Calculated properties

PBE run on TiO2 (P4_2/nmc) (remark: doubtful) finished: unit cell volume = 61.20 Å³, number of formula units Z = 2, volume per atom = 10.20 Å³
PET-MAD-S 1.6 (machine-learned potential) run on Cu2LaYS4 (I-4m2) finished: unit cell volume = 329.3 Å³, number of atoms in the cell = 16, volume per atom = 20.58 Å³
r²SCAN run on Heusler SnCo2Mn finished: unit cell volume = 210.8 Å³, number of formula units Z = 4, volume per atom = 13.18 Å³
r²SCAN run on HfCrAs (P-62m) finished: unit cell volume (Z = 3) = 146.8 Å³, volume per atom = 16.31 Å³
MACE-MPA-0 (machine-learned potential) run on CsBa2 (P63/mmc) finished: unit cell volume (Z = 4) = 958.4 Å³
r²SCAN run on LaCa2GeN (P4/mmm) finished: unit cell volume = 115.4 Å³, number of atoms in the cell = 5
r²SCAN run on Mg8In2Sn (C2/m) finished: unit cell volume = 495.4 Å³, number of atoms in the cell = 22
PBEsol run on TaCr2 (P63/mmc) finished: unit cell volume (Z = 4) = 161.5 Å³
r2SCAN+rVV10 run on AuRuIr2Ca2 (C2/m) finished: unit cell volume (12 atoms) = 217.8 Å³
PBEsol run on Zr3N2O3 (Cmcm) finished: unit cell volume (Z = 4) = 451.8 Å³
PBE run on bcc Au finished: unit cell volume = 35.94 Å³, number of atoms in the cell = 2, volume per atom = 17.97 Å³
OFR2 run on L10 PtNi (P4/mmm) finished: unit cell volume = 25.82 Å³, number of atoms in the cell = 2, volume per atom = 12.91 Å³
MACE-MPA-0 (machine-learned potential) run on GaRhWTi (Imm2) finished: unit cell volume (8 atoms) = 118.6 Å³
r²SCAN run on TaTiP2 (R-3m) finished: unit cell volume (hexagonal axes, 24 atoms) = 392.9 Å³
r²SCAN run on SnCd6O8 (Fm-3m) finished: unit cell volume (Z = 4) = 822.6 Å³
r2SCAN+U run on PuSr6O8 (Fm-3m) finished: unit cell volume (60 atoms) = 1082 Å³